Simulation summary

When Ag₆As₂O₆SSe [R3, rhombohedral] is calculated with AM05, the conventional cell volume (hexagonal axes, Z = 3) is 859.7 Å³.
When CdHf2N3 [Pnma] is calculated with r2SCAN, the cell volume is 291.8 Å³ and the number of formula units Z is 4.
When C₂N₂TiZr₇ [Imm2, orthorhombic] is calculated with OFR2, the unit cell volume is 382.8 Å³ and the number of atoms in the cell is 24.
When Pb₂AlNbO₆ (lead aluminum niobium oxide) [I4/m, tetragonal] is calculated with PBEsol, the unit cell volume (Z = 2) is 239.5 Å³ and the volume per atom is 11.97 Å³.
When LiReO₃ (lithium rhenium oxide) [Pccn, orthorhombic] is calculated with r2SCAN, the volume of the conventional unit cell (40 atoms) is 366.4 Å³.
We ran PBEsol on KAcPb₂Se₄ (potassium actinium lead selenide) [I4/mmm, tetragonal] and found that its cell volume V is 481.3 Å³ and its number of atoms in the cell is 16.
When BaCaIr2Ge6 [Amm2] is calculated with MACE-MPA-0 (machine-learned potential), the unit cell volume (20 atoms) is 419.1 Å³.
We ran r2SCAN on BBe₂NO₆ [P2₁, monoclinic] and found that its volume of the unit cell is 214.2 Å³, its number of atoms in the cell is 20 and its volume per atom is 10.71 Å³.
When SrCd₃O₄ (strontium cadmium oxide) [Pm3̄m, cubic] is calculated with PBEsol, the cell volume (8 atoms) is 111.7 Å³.
When BaHfO₆SrTi [F4̄3m, cubic] is calculated with PET-OMat-S (machine-learned potential), the volume of the conventional unit cell is 542.6 Å³, the number of atoms in the cell is 40 and the volume per atom is 13.56 Å³.
When TiO₂ (titanium oxide) [C2/m, monoclinic] is calculated with rigid-ion Morse (force field), the unit-cell volume (Z = 6) is 214.2 Å³.
When K₂ZnSnAs₂ (potassium zinc tin arsenide) [P3m1, trigonal] is calculated with r2SCAN, the volume of the unit cell (Z = 1) is 175.0 Å³.
When Ge₂N₄Zr [I4̄2d, tetragonal] is calculated with PBEsol, the volume of the unit cell (28 atoms) is 324.6 Å³ and the volume per atom is 11.59 Å³.
We ran PET-OMat-S (machine-learned potential) on InGaN₂ (indium gallium nitride) [P3m1, trigonal] and found that its conventional cell volume is 55.62 Å³ and its number of formula units Z is 1.
We ran PBEsol on the Li-Al-Pt-Sn compound LiAlPtSn [F4̄3m, cubic] and found that its volume of the unit cell is 255.9 Å³, its number of formula units Z is 4 and its volume per atom is 15.99 Å³.
We ran r2SCAN on Ta2WSiC4 [P3m1] and found that its unit-cell volume (8 atoms) is 103.0 Å³.